Calculated properties

Ho$_2$SiO$_4$Se (space group Pbcm) was studied in r2SCAN meta-GGA, where its Ho 5d orbital occupancy per atom equals 1.3, its centroid of the occupied Ho 5d PDOS (E$_{VBM}$ = 0) equals -4.77 eV, its Si 3p orbital occupancy per atom equals 0.8, its centroid of the occupied Si 3p PDOS (E$_{VBM}$ = 0) equals -7.02 eV, its O 2p orbital occupancy per atom equals 5.0 and its centroid of the occupied O 2p PDOS (E$_{VBM}$ = 0) equals -5.43 eV.

Bi$_3$TlO$_4$Cl$_2$ (space group Amm2) was studied in r²SCAN+rVV10, where its Tl 6s orbital occupancy per atom equals 1.9, its centroid of the occupied Tl 6s PDOS (E$_{VBM}$ = 0) equals -2.84 eV, its Tl 6p orbital occupancy per atom equals 0.7, its centroid of the occupied Tl 6p PDOS (E$_{VBM}$ = 0) equals -3.05 eV, its Bi 6s orbital occupancy per atom equals 1.7 and its centroid of the occupied Bi 6s PDOS (E$_{VBM}$ = 0) equals -8.88 eV.

Al$_2$La$_4$O$_9$ (space group P2$_1$/c) was studied in r2SCAN meta-GGA, where its O 2p orbital occupancy per atom equals 4.9 and its centroid of the occupied O 2p PDOS (E$_{VBM}$ = 0) equals -1.33 eV.

Within r2SCAN meta-GGA, beta-HfB$_2$O$_5$ is found to have a Hf 5d orbital occupancy per atom of 1.6, a centroid of the occupied Hf 5d PDOS (E$_{VBM}$ = 0) of -3.59 eV, a B 2p orbital occupancy per atom of 1.0, a centroid of the occupied B 2p PDOS (E$_{VBM}$ = 0) of -5.54 eV, an O 2p orbital occupancy per atom of 4.9 and a centroid of the occupied O 2p PDOS (E$_{VBM}$ = 0) of -3.21 eV.

Within r²SCAN+rVV10, ZrCaCl$_6$ (space group C2/m) is found to have a Zr 4d orbital occupancy per atom of 2.4, a Cl 3p orbital occupancy per atom of 5.5 and a centroid of the occupied Cl 3p PDOS (E$_{VBM}$ = 0) of -1.41 eV.

CoPtGa2 (space group P4/mmm) was studied in r2SCAN meta-GGA, where its Co 3d orbital occupancy per atom equals 8.0, its Co 3d-band center vs. E$_F$ (occupied states) equals -2.07 eV, its Pt 5d orbital occupancy per atom equals 9.0, its Pt 5d-band center vs. E$_F$ (occupied states) equals -4.11 eV, its Ga 4s orbital occupancy per atom equals 1.0 and its Ga 4s-band center vs. E$_F$ (occupied states) equals -8.13 eV.

CH$_2$HgN$_5$ (space group P2$_1$/c) was studied in r²SCAN+rVV10, where its Hg 5d orbital occupancy per atom equals 9.9, its centroid of the occupied Hg 5d PDOS (E$_{VBM}$ = 0) equals -5.50 eV, its C 2p orbital occupancy per atom equals 2.0, its centroid of the occupied C 2p PDOS (E$_{VBM}$ = 0) equals -6.88 eV, its N 2p orbital occupancy per atom equals 3.6 and its centroid of the occupied N 2p PDOS (E$_{VBM}$ = 0) equals -4.99 eV.

Within r2SCAN meta-GGA, MgNa$_2$GeSe$_4$ (space group I-42m) is found to have a Ge 4s orbital occupancy per atom of 1.3, a centroid of the occupied Ge 4s PDOS (E$_{VBM}$ = 0) of -9.15 eV, a Ge 4p orbital occupancy per atom of 2.3, a Se 4p orbital occupancy per atom of 4.9 and a centroid of the occupied Se 4p PDOS (E$_{VBM}$ = 0) of -1.83 eV.

Within r2SCAN meta-GGA, CoFe$_{14}$Mn (space group Cmmm) is found to have a Mn 3d orbital occupancy per atom of 5.8, a Mn 3d-band center vs. E$_F$ (occupied states) of -2.08 eV, a Fe 3d orbital occupancy per atom of 6.8, a Fe 3d-band center vs. E$_F$ (occupied states) of -2.38 eV, a Co 3d orbital occupancy per atom of 7.8 and a Co 3d-band center vs. E$_F$ (occupied states) of -2.51 eV.

Al$_2$AuY$_3$ (space group P4/mmm) was studied in r2SCAN meta-GGA, where its Y 4d orbital occupancy per atom equals 2.2, its Y 4d-band center vs. E$_F$ (occupied states) equals -2.26 eV, its Au 5d orbital occupancy per atom equals 9.6, its Au 5d-band center vs. E$_F$ (occupied states) equals -5.08 eV, its Al 3p orbital occupancy per atom equals 2.3 and its Al 3p-band center vs. E$_F$ (occupied states) equals -2.08 eV.

Within r2SCAN meta-GGA, Al$_2$YLa (space group Fm-3m) is found to have an Al 3p orbital occupancy per atom of 2.0 and an Al 3p-band center vs. E$_F$ (occupied states) of -1.85 eV.

Y2In3SnTe6 (space group C2/m) was studied in r²SCAN+rVV10, where its Y 4d orbital occupancy per atom equals 1.9, its In 5s orbital occupancy per atom equals 1.7, its In 5s-band center vs. E$_F$ (occupied states) equals -3.60 eV, its In 5p orbital occupancy per atom equals 1.3, its Sn 5s orbital occupancy per atom equals 1.9 and its Sn 5s-band center vs. E$_F$ (occupied states) equals -6.06 eV.